According to DFT (r2SCAN), Co₂Fe (Cmmm, no. 65) has an ε_1 at 633 nm of -1.0 and an imaginary part of the dielectric function at 633 nm of 17.

At the r2SCAN+rVV10 level, Ti₅Al₂C₃(0001) [R-3m] on top of As₂Te₃(100) [C2/m] (remark: this method failed a lab check: work of separation) shows an interfacial work of separation of 3.20 J/m².